DFT results

Compound & Space group & Case & Method & Remark & Result \\
\hline
orthorhombic SnGe$_3$O$_8$ & Immm, No. 71 & - & DFT (r2SCAN) & - & shear modulus 125 GPa; Young's modulus 319 GPa; Poisson ratio 0.27; density 6.42 g/cm³; hydrostatic bulk modulus 228 GPa; universal anisotropy index 1.5 \\
rhombohedral U$_3$PbRb$_2$O$_{12}$ & R$\bar{3}$m, No. 166 & - & r2SCAN with spin–orbit coupling & - & r2SCAN gap with the coupling 1.75 eV \\
orthorhombic RhVAs & Pnma, No. 62 & - & hybrid DFT (HSE06) & - & calculated least direct gap 0.32 eV \\
tetragonal GaZnPt$_2$Y & I$\bar{4}$m2, No. 119 & - & DFT (r2SCAN) & - & shear modulus 28.8 GPa; Young's modulus 80.6 GPa; Poisson ratio 0.40; density 11.2 g/cm³; hydrostatic bulk modulus 128 GPa; universal anisotropy index 0.78 \\
Ag5Al2 & P-1 & - & DFT (r2SCAN) & - & reflectance (450 nm) 64 %; reflectance (550 nm) 65 %; reflectance (633 nm) 69 %; reflectance (650 nm) 70 % \\
tetragonal Zr$_2$MgLa & P4mm, No. 99 & - & DFT (r2SCAN) & - & volume 26.3 Å³/atom \\
monoclinic BaAs$_2$ & Pc, No. 7 & point defect O$_{As}$, Wyckoff position 2a (0.9, 0.35, 0.71) & r2SCAN+rVV10 with HSE06 band edges & - & transition level above valence band (+1/-1) 0.23 eV; transition level below conduction band (+1/-1) 0.60 eV \\
cubic Cu$_3$Sc & Pm$\bar{3}$n, No. 223 & - & DFT (r2SCAN) & - & interband ε2 (0.5 eV) 0.05; interband ε2 (0.75 eV) 0.76; interband ε2 (1 eV) 4.6; interband ε2 (1.25 eV) 13; interband ε2 (1.5 eV) 34; interband ε2 (2 eV) 47 \\
La4Ir6O19 & I23 & - & DFT (r2SCAN) & - & mean Bader basin volume (La) 18.6 Å³; mean Bader basin volume (Ir) 11.3 Å³; mean Bader basin volume (O) 12.1 Å³ \\
trigonal Mg$_5$CaP$_4$ & P$\bar{3}$m1, No. 164 & - & DFT (r2SCAN) & - & nearest neighbours (Mg–P) 2.54 Å; nearest neighbours (Ca–P) 3.00 Å \\
tetragonal Ir$_5$W$_4$Ta & P4/mmm, No. 123 & - & DFT (PBEsol) & - & density of states within about 0.2 eV of the Fermi level 0.532 states/eV per atom; shear modulus (Hill average) 195.1 GPa; Young's modulus (Hill average) 493.5 GPa; elastic constant C11 702.2 GPa; elastic constant C12 107.2 GPa; elastic constant C13 231.0 GPa \\
trigonal Hf$_2$ZrSSe$_5$ & P3m1, No. 156 & under uniaxial strain of -1.5% in the [11$\bar{2}$0] direction & rVV10 & - & lowest optical phonon at the zone centre (negative if imaginary) 18.11 cm⁻¹ \\
monoclinic sulfur trioxide & P2$_1$/c, No. 14 & (10$\bar{1}$) facet, top layer O, then S & r2SCAN+rVV10 & - & tensile surface stress averaged over directions 0.0 N/m \\
Na3Y3TcO8 & R-3m & - & DFT (r2SCAN) & - & energy above hull 59 meV/atom; cohesive energy 5.74 eV/atom; density 4.44 g/cm³ \\
rhombohedral Rh$_4$TaMg$_3$ & R$\bar{3}$m, No. 166 & - & DFT (r2SCAN) & - & electrons per atom (filled shells, Ta 5d) 3.7; band centre from the Fermi level (filled shells, Ta 5d) -3.44 eV; electrons per atom (filled shells, Rh 4d) 8.6; band centre from the Fermi level (filled shells, Rh 4d) -2.59 eV \\
Ce2TiO5 & Pnma & - & r2SCAN+U & - & magnetic moment 0.25 μB/atom \\
LaNiSi & P213 & (110) surface, no spin & DFT (r2SCAN) & - & surface energy 1.23 J/m2 \\
monoclinic AgCa$_5$O$_6$ & C2/m, No. 12 & - & hybrid DFT (HSE06) & - & electronic permittivity 4.56; refractive index 2.13; birefringence 0.406; reflectance below the gap 0.131; electronic polarisability 21.2 Å³ per formula unit \\
amorphous O-Hf-Si-N (18.2 at.% Hf, 18.2 at.% Si and 18.2 at.% N, balance O) & - & point defect Ge$_{Si}$, averaged over sites & hybrid DFT (HSE06) & this method missed its lab check in oxides; a learned potential made the glass; only 1 of 6 sites gave a value & vertical level above valence band (charge 0 to +1) -0.38 eV; vertical level below conduction band (charge 0 to +1) 4.69 eV \\
Y2Ru2Si & C2/c & - & DFT (r2SCAN) & - & states at the Fermi level per eV per atom of its element (Y 4d) 0.34; states at the Fermi level per eV per atom of its element (Ru 4d) 0.45; states at the Fermi level per eV per atom of its element (Si 3p) 0.27 \\
monoclinic IrPb$_2$SrO$_6$ & P2$_1$/c, No. 14 & - & DFT (r2SCAN) & - & magnetic moment 0.00 μB/atom \\
tetragonal Nd$_4$Si$_2$O$_7$Se$_3$ & I4$_1$/amd, No. 141 & 600 K & DFT (r2SCAN) & - & lattice thermal conductivity 0.86 W/(m K); isotopically pure lattice thermal conductivity 0.86 W/(m K); lattice thermal conductivity in 100 nm grains 0.82 W/(m K); lattice thermal diffusivity 0.37 mm²/s; isochoric heat capacity 2.30 MJ/(m³ K); heat capacity weighted anharmonic linewidth percent of frequency 5.3 \\
monoclinic CdNaCsCl$_4$ & P2$_1$/m, No. 11 & - & r2SCAN+rVV10 & - & electron mass (at 4° from [101]) 0.51 m_e; electron mass (along b) 0.53 m_e; electron mass (at 15° from [10−1]) 0.58 m_e \\
Y2MoO3(SeO3)3 & P-1 & Mo on Y's site, site 2i at 0.2 0.18 0.17 & hybrid DFT (HSE06) & - & transition level above valence band (0/-1) 3.32 eV; transition level below conduction band (0/-1) 0.86 eV; transition level above valence band (-1/-2) 3.85 eV; transition level below conduction band (-1/-2) 0.33 eV \\
N substituting for Si at the type-A CoSi$_2$(111)/Si(111) interface & - & impurity sheet density 1.95×10¹⁴ cm⁻² & hybrid DFT (HSE06) & another sort of site lies lower; an idealized interface; the same calculation in r2SCAN failed its lab check & shift of the electron barrier (doped less clean) 0.23 eV \\
BaIn2PbO6 & R-3 & - & hybrid DFT (HSE06) & - & density 6.404 g/cm³; mean distance to the nearest neighbour 2.201 Å; lattice constant a 5.637 Å; lattice constant c 18.94 Å; mean distance from the In site to its 3 nearest neighbours 2.137 Å \\
Ag2CdGeTe3Se & Cm & interstitial H & r2SCAN+rVV10 with HSE06 band edges & further charges may be stable & transition level above valence band (+1/-1) 0.56 eV; transition level below conduction band (+1/-1) 0.08 eV \\
wurtzite ZnO & P63mc & Cu on Zn's site next to Li on Zn's site & hybrid DFT (HSE06) & - & net spin moment (charge 0) 2 μB; net spin moment (charge -1) 1 μB \\
monoclinic BiCs$_4$Sb$_3$ & P2$_1$, No. 4 & temperature: 300 & Boltzmann equation in PET-MAD, on a structure that the potential relaxed and DFT didn't & - & share of the lattice thermal conductivity that is tunnelling between modes at 300 K by the Boltzmann equation in a learned potential 33.74 %; share of the heat-carrying phonons' scattering that is by four-phonon collisions at 300 K by the Boltzmann equation in a learned potential 20.7 %; free path beyond which half of the heat is carried at 300 K by the Boltzmann equation in a learned potential 4.7 nm; lattice thermal conductivity along a at 300 K by the Boltzmann equation in a learned potential 0.29 W/(m K); lattice thermal conductivity along b at 300 K by the Boltzmann equation in a learned potential 0.18 W/(m K); lattice thermal conductivity along c at 300 K by the Boltzmann equation in a learned potential 0.14 W/(m K) \\
trigonal Mn$_2$CsGeCl$_8$ & P$\bar{3}$, No. 147 & - & r2SCAN+U+rVV10 shifted to the HSE06 gap & - & calculated onset above band gap 0.93 eV; onset of direct absorption at 10 per μm 2.25 eV; direct absorption at 589 nm 4.0 per μm; efficiency of an ideal solar cell 0.5 μm thick by direct absorption 10.2 % \\
Ti2NbC & C2/m & - & DFT (r2SCAN) & - & volume 14.3 Å³/atom \\
orthorhombic Pt$_{10}$LaBa & Pmmm, No. 47 & - & DFT (r2SCAN) & - & mean Bader basin volume (Ba) 22.3 Å³; mean Bader basin volume (La) 20.0 Å³; mean Bader basin volume (Pt) 18.6 Å³ \\